compound, symmetry, method, result
BaMg2Si2, I4/mmm, r²SCAN, Drude plasma frequency in the a direction 2.1 eV; Drude plasma energy ħω_p in the c direction 1.7 eV
Fe5B6, Cmmm, r2SCAN + spin-orbit coupling, magnetocrystalline anisotropy K 0.43 MJ/m³; magnetocrystalline anisotropy (MCA) 0.047 meV per magnetic atom; anisotropy field 0.89 T; magnetic hardness parameter √(K/(μ₀M_s²)) 0.60; upper bound on (BH)_max 301 kJ/m³; total spin magnetisation (μ₀M_spin) 1.23 T